Simulation summary

formula & symmetry & theory & result \\
\hline
Co3 Pd1 Pt4 & Cmmm, #65 & r2SCAN & average Bader volume of Co 10.1 Å³; average Bader volume of Pd 14.1 Å³; average Bader volume of Pt 16.8 Å³ \\
As1 Ba1 I6 Rb1 & P312, #149 & r2SCAN+rVV10 & distance to the convex hull 105 meV per atom; energy of cohesion 2.72 eV per atom; density ρ 4.07 g/cm3; formation energy per atom including spin-orbit coupling -1.063 eV per atom \\
Ca1 Cu2 Ga2 Sr1 & P-3m1, #164 & r2SCAN+SOC & volume per atom 22.0 Å^3/atom \\
Ac2 Mo1 O6 Sc1 & P2_1/c, #14 & r2SCAN+U & Θ_CW -55 K \\